Computed values

SCAN predicts that delafossite AgInO<sub>2</sub> (R-3m) (+0.5% (0001) biaxial strain) has a mean electron effective mass of 0.32 m_e.

a learned potential, on a structure that the potential relaxed and DFT didn't gives BeBS2 (I-42m) a volume by a learned potential, on a structure that it relaxed and DFT didn't of 16.60 Å³ per atom, a formation energy by a learned potential, on a structure that it relaxed and DFT didn't of -0.668 eV per atom and an energy above rivals by a learned potential, on a structure that it relaxed and DFT didn't of 257 meV per atom.

DFT-r2SCAN gives Bi2Sb2Te3 (R-3m) a calculated band gap of 0.00 eV.

DFT-PBE gives Ba2 Ge2 Ir1 Li1 (P2<sub>1</sub>) a density of 6.22 g/cm³, a cohesive energy of 3.86 eV/atom and a states at Fermi level of 0.35 per eV per atom.

DFT (LDA) gives a thin film exposing the (10-10) face of In1 P1 (approximately 10 Å thick, with N on the outermost P sites) (remark: doubtful) a density of states within about 0.2 eV of the Fermi level of 0.690 states/eV per atom.

HSEsol predicts that a (1 0 0)-oriented surface of As2 Ga3 Sb1 (I-4m2) (slab thickness = 10.3 Å) has a calculated smallest direct gap of 1.254 eV.

DFT-PBEsol predicts that A15 Nb<sub>3</sub>Ga (Pm-3n) has a density of states within about 0.2 eV of the Fermi level of 1.491 states/eV per atom.

DFT-r2SCAN gives K2 Te3 (Immm) (gap: HSE06, wavelength: 589, thickness: 500) a calculated Kane energy of the transition across the least direct gap of 0.00 eV.

PET-MAD-S 1.6 (machine-learned potential) gives hexagonal close-packed Lu (at 2 GPa) (remark: without LO-TO splitting) a highest zone-center phonon frequency of 115 cm-1.

DFT-r2SCAN predicts that Li5Fe4O8 (P1) has a largest atomic moment of 3.53 μB, a magnetisation of 0.00 T and a lead of parallel spins over the best other order of -225.9 meV per magnetic atom.

optB86b-vdW predicts that Cr3 N6 Nb1 Ta2 (P31m) (remark: doubtful: it includes the strain energy of another functional's geometry) has a formation energy of -0.69 eV/atom.

DFT-HSE06 predicts that Hg1 Se2 Te1 Tl4 (Ibam) has a calculated least direct gap of 0.64 eV.

DFT-PBEsol predicts that Hf2ZrTiO8 (Pm) (+4.5% biaxial strain in the (010) plane, other dimensions held) (remark: doubtful) has a mean electron effective mass of 6.22 m_e.

DFT-PBEsol predicts that CsCl-type RhAl (under uniaxial strain of -1.5% in the [111] direction) has a resistivity from phonons at 300 K (in the basal plane) of 4.294 μΩ cm, a resistivity from phonons at 300 K (along c) of 4.199 μΩ cm, an electron-phonon coupling constant λ of 0.115 and an electrons' mean free path at 300 K of 56.93 nm.

DFT-r2SCAN predicts that As2 Ba1 O8 Pb1 (P321) has a volume of 15.4 Å³/atom.

DFT-r2SCAN gives In1 Rh1 U1 (P-62m) a mean binding energy of H in the voids of 0.34 eV per atom, a swelling on filling with H of 3.6 %, a H atoms taken up per formula unit of 0.67, an energy above rivals once filled with H of 33 meV per atom and a mean binding energy of the H that fills it of 0.34 eV.